First-principles data

Q: What does r²SCAN give for Pd2Al (space group I4/mcm)?
A: The unit cell volume is 177.1 Å³, the number of formula units Z is 4 and the volume per atom is 14.76 Å³.

Q: What does PBEsol give for Mg3Zn3S4Se2 (space group P4mm)?
A: The cell volume V (Z = 1) is 210.8 Å³ and the volume per atom is 17.57 Å³.